TaNCl (space group P21/m) by r2SCAN meta-GGA => volume of the unit cell (Z = 4) 218.8 Å³
tetragonal VNiGa2 (space group P4/mmm) by r2SCAN meta-GGA => cell volume (Z = 1) 51.29 Å³, volume per atom 12.82 Å³
cubic TaWMoRu (space group F-43m) by DFT (PBEsol) => cell volume (16 atoms) 246.8 Å³, volume per atom 15.42 Å³
hexagonal In2GaAlO6 (space group P-6m2) by PW91 => unit cell volume 116.6 Å³, number of formula units Z 1
orthorhombic TaSi2 (tantalum disilicide) (space group Fddd) by SevenNet-0 (machine-learned potential) => unit cell volume 355.5 Å³, number of formula units Z 8, volume per atom 14.81 Å³
In2Al2As3Bi (space group Amm2) by r2SCAN meta-GGA => unit cell volume (Z = 2) 443.4 Å³
tetragonal SrCu2Sn2 (space group I4/mmm) by r2SCAN meta-GGA => unit cell volume (10 atoms) 221.8 Å³
VZn3 (space group Pm-3m) by DFT (PBEsol) => volume of the conventional unit cell (4 atoms) 53.18 Å³
triclinic CaMg3As2N6 (space group P1) by r2SCAN meta-GGA => cell volume (12 atoms) 152.6 Å³
NaBaCeSbO6 (space group F-43m) by r2SCAN+rVV10 => unit cell volume (Z = 4) 589.2 Å³
trigonal Pb2(BO3)Br (space group P321) by HSE06 hybrid DFT => volume of the unit cell (7 atoms) 148.6 Å³
orthorhombic AlB7N8 (space group Imm2) by MACE-MPA-0+D3(BJ) (machine-learned potential) (remark: doubtful: it relaxed to a cell whose proportions differ from the given one's by over 8%) => unit cell volume (Z = 2) 337.5 Å³
orthorhombic La2PdPtAl2 (space group Pmc21) by r2SCAN meta-GGA => unit-cell volume (Z = 2) 262.6 Å³
Ga4Te3S (space group R3m) by optB86b-vdW => volume of the unit cell (hexagonal axes, 48 atoms) 1368 Å³
rhombohedral LaAl2BiO6 (space group R32) by r2SCAN meta-GGA => unit-cell volume (hexagonal axes) 325.2 Å³, number of formula units Z 3
LaSeS (space group C2/m) by r2SCAN meta-GGA => unit-cell volume (Z = 4) 337.0 Å³
cubic Li2RhGa (space group F-43m) by PET-MAD-S 1.6 (machine-learned potential) => volume of the conventional unit cell (16 atoms) 209.3 Å³
trigonal CuAl5 (space group P-3m1) by WC => conventional cell volume 91.84 Å³, number of formula units Z 1
monoclinic Sc2AlIn3N6 (space group P2/m) by DFT-LDA => volume of the unit cell 134.6 Å³, number of atoms in the cell 12
L11 PtAg (space group R-3m) by EAM (force field) => unit cell volume (hexagonal axes, 6 atoms) 91.86 Å³
tetragonal Ta4RhNi (space group I422) by DFT-LDA => unit cell volume 186.9 Å³, number of atoms in the cell 12
cubic scandium mononitride by r2SCAN meta-GGA => unit cell volume (Z = 4) 91.63 Å³
hexagonal Mo3N (space group P-6m2) by optB88-vdW => unit cell volume (Z = 1) 53.31 Å³
tetragonal LiBaSeH (space group P4/nmm) by r2SCAN+D4 => unit cell volume 185.0 Å³, number of formula units Z 2